First-principles data

When a-Co10N15Ta29W46 is calculated with r²SCAN (remark: a learned potential made the glass), the constant-volume specific heat (harmonic approximation, 100 K) is 0.106 J/g·K, the constant-volume specific heat (harmonic approximation, 150 K) is 0.130 J/g·K, the constant-volume specific heat (harmonic approximation, 200 K) is 0.142 J/g·K, the constant-volume specific heat (harmonic approximation, 250 K) is 0.150 J/g·K, the constant-volume specific heat (harmonic approximation, 300 K) is 0.156 J/g·K and the constant-volume specific heat (harmonic approximation, 400 K) is 0.162 J/g·K. When Ge2Sb2O (space group Cmc21) is calculated with r²SCAN, the volume is 26 Å³/atom. We ran r2SCAN+U on monoclinic CrO6PaTa (space group C2/c) and found that its Cr magnetic moment is 3.15 μ_B and its Pa magnetic moment is 0.03 μ_B. We ran r²SCAN on tetragonal AgHf2Mn (space group P4/mmm) and found that its ωp is 3.88 eV, its r.m.s. Fermi speed is 4.09 ×10⁵ m/s, its interconnect figure of merit ρλ is 14.9 ×10⁻¹⁶ Ω m², its smallest principal plasma frequency is 3.81 eV, its plasma frequency along the direction where it is highest is 3.91 eV and its resistivity–mean free path product along the best axis is 14.8 ×10⁻¹⁶ Ω m². We ran r2SCAN+rVV10 on monoclinic C13H14O2 (space group P21) and found that its per-atom electron population of the occupied C(2p) states is 2.8, its occupied C 2p band centre relative to the VBM is -4.66 eV, its per-atom electron population of the occupied H(1s) states is 0.7, its occupied H 1s band centre relative to the VBM is -4.81 eV, its per-atom electron population of the occupied O(2p) states is 4.4 and its occupied O 2p band centre relative to the VBM is -4.08 eV. We ran r²SCAN on Li2GeIrO6 (space group R3) and found that its density ρ is 6.11 g/cm3, its formation energy with respect to competing phases is 54 meV atom⁻¹ and its cohesive energy is 4.63 eV atom⁻¹. When trigonal HgMnSeTe (space group P3m1) is calculated with r²SCAN (remark: not the ground state), the theoretical E_gap is 0.0 eV. When a phosphorus monovacancy (VP) in cubic ordered In0.875Ga0.125P (space group F-43m) (crystallographic site 16e at (0.88, 0.88, 0.88), synthesis conditions most favoring the defect) is calculated with r2SCAN+rVV10 with HSE06 band edges, the formation energy at the VBM for charge state +1 is 1.02 eV, the formation energy at the VBM for charge state 0 is 2.01 eV, the formation energy at the VBM for charge state -1 is 3.04 eV and the formation energy at the VBM for charge state -2 is 4.87 eV. We ran r2SCAN shifted to the HSE06 gap on orthorhombic N2TeZr2 (space group Immm) and found that its static index of refraction (electronic only) is 2.94, its ε∞ is 8.65, its refractive index at 589 nm is 3.27, its Δn(λ → ∞) is 0.538, its 589 nm birefringence is 0.908 and its direct absorption edge (α = 1 μm⁻¹) is 1.88 eV. When BaO2 (space group Cmcm) is calculated with r²SCAN, the E_f is -2.0 eV atom⁻¹. When BaO2 (I4/mmm) is measured, the formation enthalpy is -629.7 kJ/mol (298 K). When a silver monovacancy (VAg) in tetragonal AgAl3As2Se2 (space group P-4m2) (under the most favorable growth conditions for the defect) is calculated with r2SCAN with HSE06 band edges (remark: further charges may be stable), the formation energy at the VBM for charge state -1 is 1.06 eV. We ran r2SCAN+rVV10 shifted to the HSE06 gap on BaSb2S4 (space group Cc) and found that its refractive index for 589 nm light polarised at an angle of 61° to the a-axis is 2.98, its refractive index for 589 nm light polarised parallel to the b-axis is 3.03 and its n at 589 nm along the indicatrix axis 29° from the crystallographic c axis is 3.14. We ran MACE-MPA-0 (machine-learned potential) on orthorhombic Se2SnSr (space group Pmc21) and found that its volume is 30 Å³/atom. When RbHoO2 (space group R-3m) is calculated with r²SCAN, the Pugh's ratio B/G is 1.68, the longitudinal speed of sound is 4.85 km/s, the transverse elastic wave velocity vt is 2.79 km/s, the mean sound velocity vm is 3.10 km/s, the characteristic Debye temperature Θ is 360 K and the glass limit of κ_lat is 0.88 W/mK. We ran HSE on a neutral Cu-on-Pt antisite (site 3 of 4) in WPt9Cu2 (space group P4/mmm) (48-atom cell) and found that its density of states within about 0.4 eV of the Fermi energy is 0.608 states/eV per atom. When rhombohedral KPmSe2 (space group R-3m) is calculated with HSE (remark: 4f levels left out), the theoretical E_gap is 2.6 eV.